First-principles data

formula & space group & method & conventional cell volume [Å³] & number of formula units Z \\
\hline
Li4Fe4S4TeSe3 & P3m1 & SevenNet-0 (machine-learned potential) & 328.2 & 1 \\
Cu$_{4}$CdZnSn$_{2}$S$_{8}$ & P$\bar{4}$2m, no. 111 & r²SCAN & 328.2 & 1 \\